Crystal & Symmetry & System & Theory & Remark & Result \\
\hline
Co3Ni2Rh & Amm2 & -2.4% (001) biaxial strain & PBEsol & - & calculated Eg 0.00 eV \\
ordered Cd0.5Zn0.5S & R3m & +3% shear deformation between [0001] and [11-20] & PBEsol & doubtful & ⟨ε∞⟩ 6.320; direction-averaged n(0) 2.514 \\
HfMnP & Pnma & j: 0.9, double counting: fixed, bands: pbesol, kelvin: 600 & PBEsol+DMFT at 600 K with J = 0.9 eV and a fixed double counting, paramagnetic & - & DMFT bandgap Eg in the PM phase 0.0 eV; largest long-lived local moment of the paramagnet along a single axis from dynamical mean-field theory 2.14 Bohr magnetons; largest equal-time local moment ⟨m_z²⟩^(1/2) from dynamical mean-field theory (DMFT) 2.75 Bohr magnetons \\
Cd3S3SeSn & P4/mmm & - & PET-MAD-S 1.6 (machine-learned potential) & - & polycrystalline shear modulus in the Voigt-Reuss-Hill approximation 30.70 GPa; E_VRH 79.75 GPa; elastic stiffness constant C11 120.0 GPa; elastic stiffness constant C12 41.14 GPa; elastic stiffness constant C13 39.88 GPa; elastic stiffness constant C33 113.7 GPa \\
Ge2S5Y2 & P-3m1 & - & r2SCAN+rVV10 & - & electron band mass 0.34 m0 \\
Br4Li2Ni & Cmmm & - & HSE06 & - & calculated Eg 3.60 eV \\
AgNbO3 (silver niobate) & R3c & (01-12) surface plane & PBEsol & - & surface energy per unit area 0.79 J/m² \\
hexagonal MoS2(0001)/Ca2SnO4(010) junction & - & - & r2SCAN+rVV10 with HSE06 band edges & - & Ev(MoS2) - Ev(Ca2SnO4) 0.92 eV; Ec(MoS2) - Ec(Ca2SnO4) -2.11 eV \\